Calculated properties

DFT-PBEsol run on Cd6S3Se2Te in C2/m finished: unit cell volume (Z = 2) = 522.1 Å³
SevenNet-l3i5+D3(BJ) (machine-learned potential) run on BaSr2P2O8 in R-3m finished: unit cell volume (hexagonal axes) = 524.4 Å³, number of formula units Z = 3
DFT-r2SCAN run on Ca3Y2Sb3O14 in C2/m finished: unit cell volume = 574.6 Å³, number of atoms in the cell = 44
rev-vdW-DF2 run on C3N in Cmmm finished: unit cell volume (16 atoms) = 200.6 Å³
DFT-r2SCAN run on Au4CuIn2Sn in Pmm2 finished: unit cell volume (8 atoms) = 160.0 Å³
MEAM (force field) run on CoNiAl2 in Cmmm (remark: doubtful: it relaxed to a cell whose proportions differ from the given one's by over 8%) finished: unit cell volume = 190.4 Å³, number of atoms in the cell = 16, volume per atom = 11.90 Å³
rev-vdW-DF2 run on HfWS2Te2 in P-6m2 finished: unit cell volume (Z = 1) = 142.8 Å³, volume per atom = 23.80 Å³
DFT-PBEsol run on TlPtAsO6 in P312 finished: unit cell volume = 106.4 Å³, number of formula units Z = 1
PET-OMAD-S (machine-learned potential) run on Au2In3Bi in R3m finished: unit cell volume (hexagonal axes) = 444.0 Å³, number of atoms in the cell = 18
PBE+D3(BJ) run on SnCuO2 in P4/nmm finished: unit cell volume (8 atoms) = 115.2 Å³
DFT-PBE run on GeSi4C4Sn in Imm2 finished: unit cell volume = 262.0 Å³, number of atoms in the cell = 20
PET-OMAD-S (machine-learned potential) run on CuPt-ordered In0.5Ga0.5As in R3m finished: unit cell volume (hexagonal axes) = 306.2 Å³, number of atoms in the cell = 12, volume per atom = 25.52 Å³